First-principles data

At the DFT (r2SCAN) level, LiCaPtSb in F-43m shows a conventional cell volume (16 atoms) of 305.1 Å³. According to CHGNet 0.3.0 (machine-learned potential), Pb2NbZrO6 in P4/mmm has a conventional cell volume (10 atoms) of 144.1 Å³. At the DFT-PBEsol level, Cd2SnGeAs2Sb2 in P1 shows a unit-cell volume of 233.8 Å³, a number of formula units Z of 1 and a volume per atom of 29.22 Å³. According to DFT (r2SCAN), Ba3Ti2S6 in I4/mmm has a unit cell volume (Z = 2) of 568.4 Å³ and a volume per atom of 25.84 Å³.